{"formula": "LaCoO3", "sg": "Imma", "xc": "PBE", "remark": "another spin order may be lower", "magnetic moment per formula unit [μB]": 1.11}
{"formula": "ScMg2NbC", "sg": "P3m1", "xc": "r²SCAN", "magnetic moment per formula unit [μB]": 0.00}
{"formula": "Co2Pd2Mn", "sg": "I4mm", "xc": "r2SCAN+SOC", "remark": "another spin order may be lower", "magnetic moment per formula unit [μB]": 7.96}
{"formula": "Y(OH)3", "sg": "P2_1", "xc": "r²SCAN", "magnetic moment per formula unit [μB]": 0.00}
{"formula": "FrFeF6", "sg": "R-3m", "xc": "HSE03", "remark": "other calculations of this phase find no net moment", "magnetic moment per formula unit [μB]": 3.00}
{"formula": "Na2RuO4", "sg": "P-62m", "xc": "r²SCAN", "magnetic moment per formula unit [μB]": 0.00}
{"formula": "PdFe2", "sg": "Immm", "xc": "PBE", "magnetic moment per formula unit [μB]": 5.88}
{"formula": "Ce2Br2Cl3", "sg": "C2/m", "xc": "r2SCAN+U", "magnetic moment per formula unit [μB]": 0.00}
{"formula": "YCr2Ga2", "sg": "I4/mmm", "xc": "PBEsol", "magnetic moment per formula unit [μB]": 0.00}
{"formula": "Fe2C2N3H3F5", "sg": "C2/c", "xc": "r²SCAN", "magnetic moment per formula unit [μB]": 0.00}
{"formula": "La3AuSi3", "sg": "C2/m", "xc": "r²SCAN", "remark": "the magnetic order is undecided", "magnetic moment per formula unit [μB]": 0.00}
{"formula": "TaCo3Al2", "sg": "Pmma", "xc": "PBE", "remark": "another spin order may be lower", "magnetic moment per formula unit [μB]": 1.88}
{"formula": "Na2KCrF6", "sg": "Fm-3m", "xc": "PBEsol", "magnetic moment per formula unit [μB]": 3.0}
{"formula": "CrGeO4", "sg": "P-421m", "xc": "vdW-DF-cx", "remark": "another spin order may be lower", "magnetic moment per formula unit [μB]": 2.00}
{"formula": "Fe7InN2", "sg": "Fm-3m", "xc": "PBEsol", "magnetic moment per formula unit [μB]": 12.79}
{"formula": "chalcopyrite CuInS2", "xc": "PBE", "magnetic moment per formula unit [μB]": 0.00}
{"formula": "Mg3Ni2Ga2O8", "sg": "C2/m", "xc": "r2SCAN+U", "magnetic moment per formula unit [μB]": 0.00}
{"formula": "Tb4Co7Ge6", "sg": "Im-3m", "xc": "PBE", "remark": "4f moments left out", "magnetic moment per formula unit [μB]": 0.00}
{"formula": "LaAuO3", "sg": "Pnma", "xc": "r²SCAN", "magnetic moment per formula unit [μB]": 0.00}
{"formula": "Ba3H5I", "sg": "R3m", "xc": "r2SCAN+rVV10", "magnetic moment per formula unit [μB]": 0.00}
{"formula": "Ru2BH", "sg": "P6_3/mmc", "xc": "PBEsol", "magnetic moment per formula unit [μB]": 0.00}
{"formula": "CdBeS2", "sg": "I-42d", "xc": "HSE06", "magnetic moment per formula unit [μB]": 0.00}
{"formula": "BiF3", "sg": "Imm2", "xc": "vdW-DF-cx", "magnetic moment per formula unit [μB]": 0.00}
{"formula": "L12 Ni3Ga", "xc": "PBEsol", "magnetic moment per formula unit [μB]": 0.74}